When rhombohedral CrCu<sub>4</sub>Se<sub>5</sub> in R-3m is calculated with r2SCAN+rVV10, the unit cell volume (hexagonal axes) is 1159 Å³ and the number of formula units Z is 6.
When orthorhombic BiPS<sub>4</sub> in Ibca is calculated with vdW-DF-cx, the unit cell volume is 2233 Å³ and the number of atoms in the cell is 96.
When SrMg6La5 in Immm is calculated with PET-MAD-S 1.6 (machine-learned potential), the unit cell volume (Z = 2) is 773.4 Å³.
When tetragonal AlNi<sub>4</sub>Sc in P4/mmm is calculated with r²SCAN, the unit cell volume (Z = 2) is 146.4 Å³.
When Ir2GeSi in P4/nmm is calculated with LDA, the unit cell volume is 113.9 Å³, the number of atoms in the cell is 8 and the volume per atom is 14.23 Å³.
We ran r²SCAN on rhombohedral AsBePZn<sub>2</sub> in R3m and found that its unit cell volume (hexagonal axes, 15 atoms) is 268.5 Å³.
When trigonal LiMoO<sub>4</sub>Rb in P31c is calculated with HSE06, the unit cell volume is 258.4 Å³ and the number of formula units Z is 2.
We ran r²SCAN on tetragonal AgZn<sub>4</sub> in I4/m and found that its unit cell volume is 146.6 Å³ and its number of atoms in the cell is 10.
We ran PBEsol on tetragonal Ag<sub>8</sub>Ta in I4/mmm and found that its unit cell volume (Z = 2) is 304.0 Å³ and its volume per atom is 16.89 Å³.
We ran r2SCAN+rVV10 on triclinic Mg<sub>2</sub>MoSe<sub>6</sub>Sn in P1 and found that its unit cell volume is 1918 Å³ and its number of formula units Z is 8.
When rhombohedral FeO<sub>6</sub>RuTi<sub>2</sub> in R3 is calculated with PBE, the unit cell volume (hexagonal axes, 30 atoms) is 315.3 Å³.
When orthorhombic GaLa<sub>2</sub>Ni<sub>3</sub> in Fmmm is calculated with r²SCAN, the unit cell volume (48 atoms) is 968.6 Å³.
We ran PBE on orthorhombic BBeW in Pnma and found that its unit cell volume (12 atoms) is 114.7 Å³.
We ran HSE06 on orthorhombic PbTi<sub>2</sub> in Cmcm (remark: doubtful: it relaxed to a cell whose proportions differ from the given one's by over 8%) and found that its unit cell volume is 226.6 Å³ and its number of atoms in the cell is 12.
We ran PET-OMAD-S (machine-learned potential) on Al3PSb2 in P3m1 and found that its unit cell volume (12 atoms) is 311.8 Å³.
When triclinic NiO<sub>15</sub>V<sub>9</sub> in P-1 is calculated with r2SCAN+U, the unit cell volume is 503.0 Å³ and the number of formula units Z is 2.
We ran HSE06+D3 on trigonal CdCl<sub>2</sub> in P-3m1 and found that its unit cell volume is 72.84 Å³, its number of formula units Z is 1 and its volume per atom is 24.28 Å³.
We ran r2SCAN+D3(BJ) on Pd3NiSe8 in C2/m and found that its unit cell volume (Z = 2) is 463.7 Å³.
We ran r²SCAN on TeZn and found that its unit cell volume (Z = 4) is 228.5 Å³.
When tetragonal CuIn<sub>3</sub>P<sub>2</sub>Te<sub>2</sub> in P-4m2 is calculated with r2SCANh, the unit cell volume (8 atoms) is 222.2 Å³.
When Ag2GaAl2 in P2/m is calculated with PBEsol, the unit cell volume is 86.36 Å³ and the number of formula units Z is 1.
When rhombohedral BSn in R3m is calculated with PET-OMat-S (machine-learned potential), the unit cell volume (hexagonal axes) is 206.0 Å³, the number of atoms in the cell is 12 and the volume per atom is 17.17 Å³.
When orthorhombic MgSc<sub>3</sub>Si in Cmce is calculated with r²SCAN, the unit cell volume (40 atoms) is 883.2 Å³.
We ran r2SCAN+rVV10 on hexagonal Cs<sub>2</sub>Pt in P6<sub>3</sub>/mmc and found that its unit cell volume is 216.2 Å³, its number of formula units Z is 2 and its volume per atom is 36.03 Å³.
We ran PBEsol on tetragonal AgAuZn<sub>4</sub>Zr<sub>6</sub> in I4/mmm and found that its unit cell volume is 436.9 Å³, its number of atoms in the cell is 24 and its volume per atom is 18.21 Å³.
We ran PET-MAD-S 1.6 (machine-learned potential) on rhombohedral CaClNSr in R-3m and found that its unit cell volume (hexagonal axes, 24 atoms) is 505.5 Å³.
When monoclinic Cd<sub>4</sub>SSe<sub>2</sub>Te<sub>2</sub>Zn in C2 is calculated with PBEsol, the unit cell volume is 1141 Å³ and the number of formula units Z is 4.
When GaBP2 in R3m is calculated with PBEsol+D3(BJ), the unit cell volume (hexagonal axes) is 186.6 Å³ and the number of formula units Z is 3.
We ran CHGNet 0.3.0+D3(BJ) (machine-learned potential) on orthorhombic N<sub>4</sub>Nb<sub>3</sub>Ta in Pmm2 and found that its unit cell volume is 86.56 Å³ and its number of formula units Z is 1.
When monoclinic ordered YSc<sub>4</sub>Al<sub>0.5</sub>Ga<sub>0.5</sub>N<sub>6</sub> in Cm is calculated with PET-OMat-S+D3(BJ) (machine-learned potential), the unit cell volume (48 atoms) is 544.2 Å³ and the volume per atom is 11.34 Å³.
When monoclinic ScTe<sub>4</sub>Y in C2 is calculated with PET-OMAD-S (machine-learned potential), the unit cell volume is 332.2 Å³ and the number of atoms in the cell is 12.
When Mg5PdZn in P4/mmm is calculated with PBEsol+SOC, the unit cell volume (7 atoms) is 138.5 Å³ and the volume per atom is 19.78 Å³.